Within DFT-r2SCAN, MoTi$_3$N$_2$ in Imm2 is found to have a unit cell volume of 149.7 Å³ and a number of atoms in the cell of 12.

Within DFT-PBEsol, Ga$_2$InP$_3$ in P3m1 is found to have a volume of the unit cell (Z = 2) of 261.8 Å³.

Within PET-MAD-S 1.6 (machine-learned potential), potassium dichloroargentate(I) in P$\bar{4}$m2 (remark: doubtful) is found to have a conventional cell volume (4 atoms) of 106.8 Å³.

Within DFT-PBEsol, Sn5SiGe6 in P3m1 is found to have a cell volume of 327.9 Å³ and a number of formula units Z of 1.

Within PET-OMat-S (machine-learned potential), Li$_3$SbTe$_4$ in Pm$\bar{3}$m is found to have a cell volume of 213.8 Å³ and a number of formula units Z of 1.

TaAu in P4/nmm was studied in LAK, where its volume of the conventional unit cell (Z = 2) equals 73.25 Å³ and its volume per atom equals 18.31 Å³.

In$_6$Ag$_7$TlCs$_{14}$Cl$_{42}$ in R$\bar{3}$ was studied in HSEsol, where its volume of the unit cell (hexagonal axes) equals 5922 Å³ and its number of atoms in the cell equals 210.

NbCoGa in P-62m was studied in DFT-PBEsol, where its volume of the conventional unit cell (Z = 3) equals 123.9 Å³ and its volume per atom equals 13.77 Å³.

MoZr$_3$C$_4$ in R$\bar{3}$m was studied in DFT-r2SCAN, where its unit cell volume (hexagonal axes, Z = 3) equals 294.6 Å³.

Within DFT-PBE, cupric selenide in P4$_2$/mmc is found to have a volume of the unit cell of 86.66 Å³, a number of formula units Z of 2 and a volume per atom of 21.66 Å³.

V$_4$MgO$_8$ in Pm was studied in r2SCAN+U, where its unit-cell volume equals 137.7 Å³ and its number of atoms in the cell equals 13.

Sr$_{23}$SiO$_{24}$ in Amm2 was studied in DFT-r2SCAN, where its volume of the conventional unit cell equals 1652 Å³ and its number of formula units Z equals 2.

Within DFT-PBEsol, Al$_2$InAs$_3$ in Imm2 is found to have a volume of the conventional unit cell of 294.1 Å³ and a number of atoms in the cell of 12.

TiMo in R-3m was studied in DFT (LDA), where its volume of the conventional unit cell (hexagonal axes) equals 91.57 Å³ and its number of formula units Z equals 3.

B$_3$NAs$_2$ in Imm2 was studied in GFN1-xTB (tight binding), where its unit-cell volume (Z = 2) equals 126.3 Å³.

Within DFT-PBEsol, Ni$_2$Co$_3$Y in Cmmm is found to have a cell volume of 157.5 Å³, a number of formula units Z of 2 and a volume per atom of 13.12 Å³.